First-principles data

[PET-OMat-S (machine-learned potential)] monoclinic Ti-Nb-Mo-Al compound TiNb2Mo4Al [C2/m]: volume of the conventional unit cell (Z = 2) = 260.3 Å³, volume per atom = 16.27 Å³
[AM05] Hf4ZrN5 [R-3m]: volume of the conventional unit cell (hexagonal axes) = 344.9 Å³, number of atoms in the cell = 30
[PBE+U] monoclinic CoSn2P2O10 [P2_1/c]: volume of the conventional unit cell = 382.2 Å³, number of formula units Z = 2
[DFT (r2SCAN)] trigonal Sn2NbVB4O6N4 [P312]: volume of the conventional unit cell (Z = 1) = 272.7 Å³
[DFT (PBEsol)] orthorhombic NbTi3Si4 (niobium titanium silicide) [Pmmm]: volume of the conventional unit cell (Z = 1) = 115.9 Å³
[DFT (r2SCAN)] trigonal NaSrLaBr6 (sodium strontium lanthanum bromide) [P3]: volume of the conventional unit cell (Z = 1) = 264.7 Å³
[DFT (PBEsol)] CaRhIn [Pnma]: volume of the conventional unit cell = 255.2 Å³, number of formula units Z = 4, volume per atom = 21.26 Å³
[DFT (PBE)] Hf6Co8Pd7Ga8 [R3m]: volume of the conventional unit cell (hexagonal axes) = 1368 Å³, number of atoms in the cell = 87
[DFT (r2SCAN)] tetragonal Li-Mo-Ir compound LiMoIr6 [P4/mmm]: volume of the conventional unit cell (Z = 1) = 111.7 Å³, volume per atom = 13.96 Å³
[rev-vdW-DF2] trigonal SnVMoS6 (tin vanadium molybdenum sulfide) [P3m1]: volume of the conventional unit cell (Z = 1) = 172.9 Å³
[r2SCAN+rVV10] Ag2I2Cl5 [C2/m]: volume of the conventional unit cell (Z = 2) = 572.6 Å³, volume per atom = 31.81 Å³
[DFT (r2SCAN)] cubic Mg-Mn-Zn compound MgMnZn4 [F-43m]: volume of the conventional unit cell (Z = 4) = 363.4 Å³